Q: What does DFT-r2SCAN give for Sc₆NiTe₂ (P-62m)?
A: The unit cell volume (9 atoms) is 194.8 Å³.

Q: What does DFT-PBEsol give for Cd₂HgZnSe₄ (P-4m2)?
A: The unit cell volume is 214.0 Å³ and the number of atoms in the cell is 8.

Q: What does HSEsol give for K₄BeP₂ (R-3m)?
A: The unit cell volume (hexagonal axes, Z = 3) is 657.3 Å³.

Q: What does DFT-r2SCAN give for MgPd₂As (Fm-3m)?
A: The unit cell volume is 249.6 Å³ and the number of atoms in the cell is 16.

Task: estimate the DFT-PBEsol result for LuHf2Zr (Pmm2).
Answer: unit cell volume (4 atoms) 91.42 Å³

Task: estimate the MACE-MPA-0 (machine-learned potential) result for RuPdNi₂Ge₄ (Pm).
Answer: unit cell volume 118.9 Å³, number of atoms in the cell 8 and volume per atom 14.87 Å³

Q: What does PBEsol+D3(BJ) give for BaCaBi (P4/nmm)?
A: The unit cell volume is 212.0 Å³ and the number of atoms in the cell is 6.

Q: What does HSEsol give for K₂AgRhCl₆ (P2₁/c)?
A: The unit cell volume (20 atoms) is 472.4 Å³.

Task: estimate the DFT-r2SCAN result for Al₂SiSe (I-42d).
Answer: unit cell volume 374.9 Å³ and number of formula units Z 4

Q: What does DFT-PBEsol give for Mg₃WN₄ (I-42m)?
A: The unit cell volume is 206.5 Å³, the number of atoms in the cell is 16 and the volume per atom is 12.91 Å³.

Q: What does DFT-r2SCAN give for Sn₂Si₃ (Cm)?
A: The unit cell volume (20 atoms) is 506.9 Å³.

Q: What does DFT (LDA) give for magnesium carbodiimide (MgCN₂) (R-3m)?
A: The unit cell volume (hexagonal axes, 12 atoms) is 127.7 Å³.

Task: estimate the DFT-PBEsol result for Hf₅ZrVSb₂ (Amm2).
Answer: unit cell volume 371.0 Å³ and number of atoms in the cell 18

Q: What does DFT-PBEsol give for ZrRh₂Li (P4/mmm)?
A: The unit cell volume is 58.59 Å³, the number of atoms in the cell is 4 and the volume per atom is 14.65 Å³.

Q: What does DFT-r2SCAN give for YZrNi₂P₂ (P-3m1)?
A: The unit cell volume is 94.56 Å³ and the number of atoms in the cell is 6.

Q: What does DFT-r2SCAN give for IrPt₄Al₅ (P4/m)?
A: The unit cell volume (Z = 1) is 142.4 Å³.